Computed values

DFT-r2SCAN gives RhSbAs in P21/c a crystallographic density D_x of 8.40 g/cc, an E_compound − E_competing phases of -24 meV atom⁻¹ and an atomization energy per atom of 4.18 eV per atom. When RhSbAs (P21/c) is measured, the density is 8.55 g/cm³ (arsenopyrite, 298 K).
DFT-r2SCAN gives Mn2FeCo3Sb3 in Imm2 a crystallographic density D_x of 8.05 g/cc, an E_compound − E_competing phases of 93 meV atom⁻¹, an atomization energy per atom of 3.76 eV per atom and a density of states at the Fermi energy of 0.41 per eV per atom.